{"compound": "Ge6MgRh4", "space_group": "I-42m", "method": "DFT (r2SCAN)", "mean Bader basin volume (Mg) [Å³]": 6.7, "mean Bader basin volume (Rh) [Å³]": 19.0, "mean Bader basin volume (Ge) [Å³]": 17.5}